Within r2SCAN with HSE06 band edges, a largely disordered Be3Ir gate electrode on hafnium oxide, with 7 interfacial O atoms per nm² (remark: a learned potential made the glass; doubtful) is found to have a hole Schottky barrier of 4.243 eV.
Within r2SCAN+rVV10, the rhombohedral NaTmS2 (10-14)/orthorhombic silver selenate (011) interface is found to have a separation work of 0.95 J/m2, a minimum atom–atom distance between film and substrate of 2.20 Å and an interface dipole of -0.41 eV.
intermetallic Sr3In7Ga4 (C2/m) was studied in DFT-r2SCAN, where its mean net atomic charge of Sr from Bader analysis equals 1.35 e, its mean net atomic charge of In from Bader analysis equals -0.24 e and its mean net atomic charge of Ga from Bader analysis equals -0.59 e.
Within r2SCAN+rVV10, copper manganese tin telluride (Cu2MnSnTe4) (I-42m) is found to have a 3d orbital population per Cu atom (occupied states) of 9.8, an occupied Cu 3d band centre relative to the VBM of -2.33 eV, a 3d orbital population per Mn atom (occupied states) of 5.4, an occupied Mn 3d band centre relative to the VBM of -3.60 eV, a 5s orbital population per Sn atom (occupied states) of 1.4 and an occupied Sn 5s band centre relative to the VBM of -8.31 eV.
Within r2SCAN shifted to the HSE06 gap, AgSbF6 (P42/mcm) is found to have a refractive index extrapolated to infinite wavelength of 1.53, a high-frequency relative permittivity of 2.34, a n(589 nm) of 1.55, a Δn (long-wavelength limit) of 0.011, a 589 nm birefringence of 0.012 and a constringence of 44.
intermetallic CrNi4Pt7 (P-1) was studied in DFT-r2SCAN, where its 3d orbital population per Cr atom (occupied states) equals 4.9, its E_F-referenced center of mass of the occupied Cr 3d partial DOS equals -2.34 eV, its 3d orbital population per Ni atom (occupied states) equals 8.7, its E_F-referenced center of mass of the occupied Ni 3d partial DOS equals -2.09 eV, its 5d orbital population per Pt atom (occupied states) equals 9.0 and its E_F-referenced center of mass of the occupied Pt 5d partial DOS equals -3.70 eV.
yttrium iron chromium oxide (Y2FeCrO6) (P2_1/c) was studied in r2SCAN+U, where its dω_max/dP equals 5.1 cm-1/GPa, its mode Grüneisen parameter γ of the highest optical phonon equals 1.51, its smallest Gruneisen parameter of phonon modes at 50 cm-1 and above equals 0.72 and its incompressibility equals 199 GPa.
ordered TiGe0.5Si1.5 (C222_1) was studied in DFT-r2SCAN, where its net spin moment equals 0.00 Bohr magnetons per atom.